Calculated properties

ordered In₀.₅Ga₀.₅P₀.₂₅As₀.₇₅ (space group #160), +2% (101̄0) biaxial strain by r²SCAN => frequency of the lowest Γ-point optical mode (negative values denote imaginary frequencies) 40.41 1/cm
Pt₂Te (space group #194), uniaxially strained by +4.5% along [11̄00], zero transverse strain by CHGNet 0.3.0 (machine-learned potential) => frequency of the lowest Γ-point optical mode (negative values denote imaginary frequencies) 20.53 1/cm
LaGa3Al (space group I4mm) by PET-OMAD-S (machine-learned potential) (remark: doubtful: it relaxed to a cell whose proportions differ from the given one's by over 8%) => frequency of the lowest Γ-point optical mode (negative values denote imaginary frequencies) 34.85 1/cm
CoTeI (space group #59), uniaxially strained by +1.6% along [100] by r2SCAN+rVV10 => frequency of the lowest Γ-point optical mode (negative values denote imaginary frequencies) 53.53 1/cm
ordered In₀.₇₅Ga₀.₂₅Sb (space group #215) by BEEF-vdW => frequency of the lowest Γ-point optical mode (negative values denote imaginary frequencies) 33.23 1/cm
ScYSrTe₄ (space group #10), +1.6% (001) biaxial strain by HSE06 => frequency of the lowest Γ-point optical mode (negative values denote imaginary frequencies) 47.61 1/cm
B2NP (space group P-4m2), at 4 GPa by r²SCAN => frequency of the lowest Γ-point optical mode (negative values denote imaginary frequencies) 427.5 1/cm, mean κ_lat (T = 300 K) 117.8 W/(m K), κ_lat ⊥ c at 300 K 118.5 W/(m K), lattice thermal conductivity parallel to c (300 K) 116.5 W/(m K), orientation-averaged phonon thermal conductivity at 300 K for isotopically pure material 125.8 W/(m K)
ordered Mg₀.₂₅Cd₀.₇₅Se₀.₂₅Te₀.₇₅ (space group #156), uniaxially strained by -1.5% along [112̄0] by r²SCAN => frequency of the lowest Γ-point optical mode (negative values denote imaginary frequencies) 24.30 1/cm
ordered KTa₀.₅Nb₀.₅O₃ (space group #8), uniaxially strained by -1% along [001] by r²SCAN => frequency of the lowest Γ-point optical mode (negative values denote imaginary frequencies) 94.28 1/cm, average high-frequency dielectric constant 4.856, directionally averaged long-wavelength refractive index 2.204; vs experiment: KTa0.5Nb0.5O3 (alloy): refractive index = 2.275 (film, at 488 nm)
Ga2AlNSb2 (space group Imm2) by PBEsol => frequency of the lowest Γ-point optical mode (negative values denote imaginary frequencies) 43.07 1/cm
Sc2MnMoO6 (space group R3) by PET-OMat-S (machine-learned potential) => frequency of the lowest Γ-point optical mode (negative values denote imaginary frequencies) 150.4 1/cm
LiRb₂Sb (space group #216) by PBEsol => frequency of the lowest Γ-point optical mode (negative values denote imaginary frequencies) 68.54 1/cm
tin sesquioxide (Sn₂O₃) (space group #12), -2% (001) biaxial strain by rVV10 => frequency of the lowest Γ-point optical mode (negative values denote imaginary frequencies) 65.59 1/cm
Sn₂Ru (space group #140), -0.8% (100) biaxial strain by r²SCAN => frequency of the lowest Γ-point optical mode (negative values denote imaginary frequencies) 74.64 1/cm
Ge₅Si₂C (space group #35), at a pressure of 16 GPa by PBEsol => frequency of the lowest Γ-point optical mode (negative values denote imaginary frequencies) 52.29 1/cm
ordered Cs₀.₅K₀.₅S (space group #44) by SevenNet-0 (machine-learned potential) => frequency of the lowest Γ-point optical mode (negative values denote imaginary frequencies) 69.98 1/cm
BaCaAg2As2 (space group P-3m1), -2% biaxial strain in the (11-20) plane by r²SCAN => frequency of the lowest Γ-point optical mode (negative values denote imaginary frequencies) 35.86 1/cm
AuMg₂Eu (space group #63) by PBEsol => frequency of the lowest Γ-point optical mode (negative values denote imaginary frequencies) 51.90 1/cm
PbSnHfBa₃O₉ (space group #156), constrained to the Ba₃HfTiSnO₉ lattice by r²SCAN => frequency of the lowest Γ-point optical mode (negative values denote imaginary frequencies) 84.01 1/cm, average high-frequency dielectric constant 4.450, directionally averaged long-wavelength refractive index 2.110, birefringence Δn (ne − no) -0.005
NiPtZr₂Ge₂ (space group #115) by PBEsol => frequency of the lowest Γ-point optical mode (negative values denote imaginary frequencies) 126.3 1/cm, mean κ_lat (T = 300 K) 10.50 W/(m K), κ_lat ⊥ c at 300 K 11.08 W/(m K), lattice thermal conductivity parallel to c (300 K) 9.337 W/(m K), orientation-averaged phonon thermal conductivity at 300 K for isotopically pure material 11.08 W/(m K)
AuSi₂P₃ (space group #44) by PBEsol => frequency of the lowest Γ-point optical mode (negative values denote imaginary frequencies) 41.95 1/cm
CuAlTi₂ (space group #123) by EAM (force field) (remark: doubtful: it relaxed to a cell whose proportions differ from the given one's by over 8%) => frequency of the lowest Γ-point optical mode (negative values denote imaginary frequencies) 152.6 1/cm
Zn₂AuCaGe (space group #107) by PBEsol => frequency of the lowest Γ-point optical mode (negative values denote imaginary frequencies) 64.76 1/cm
PtCo₂Fe₉ (space group #123) by SevenNet-0 (machine-learned potential) (remark: doubtful: it relaxed to a cell whose proportions differ from the given one's by over 8%) => frequency of the lowest Γ-point optical mode (negative values denote imaginary frequencies) 49.22 1/cm
HfZrO4 (space group P21/c) by PBEsol => frequency of the lowest Γ-point optical mode (negative values denote imaginary frequencies) 87.46 1/cm, average high-frequency dielectric constant 4.939, directionally averaged long-wavelength refractive index 2.222
Ni3Pd3Ga2 (space group Pmmm) by HSEsol (remark: doubtful) => frequency of the lowest Γ-point optical mode (negative values denote imaginary frequencies) 87.39 1/cm
luzonite Cu₃AsS₄, uniaxially strained by +3% along [100], zero transverse strain by MACE-MPA-0 (machine-learned potential) => frequency of the lowest Γ-point optical mode (negative values denote imaginary frequencies) 78.18 1/cm
Sc₄Ca₃O₉ (space group #146) by r²SCAN => frequency of the lowest Γ-point optical mode (negative values denote imaginary frequencies) 129.1 1/cm, average high-frequency dielectric constant 3.957, directionally averaged long-wavelength refractive index 1.989, birefringence Δn (ne − no) 0.032
CuGeAsTe (space group #160) by HSE06 => frequency of the lowest Γ-point optical mode (negative values denote imaginary frequencies) 48.12 1/cm
Pb₃Mg₂S₅ (space group #166), uniaxially strained by -2% along [11̄00] by r²SCAN => frequency of the lowest Γ-point optical mode (negative values denote imaginary frequencies) 36.52 1/cm
NiAs-type CuSn, +2.4% (101̄0) biaxial strain by HSE03 => frequency of the lowest Γ-point optical mode (negative values denote imaginary frequencies) 94.91 1/cm
alpha-PbO2-type silica by r²SCAN => frequency of the lowest Γ-point optical mode (negative values denote imaginary frequencies) 356.4 1/cm, average high-frequency dielectric constant 3.316, directionally averaged long-wavelength refractive index 1.821; vs experiment: SiO2 (amorphous): electronic permittivity = 2.25; SiO2 (amorphous, vitreous silica): refractive index = 1.45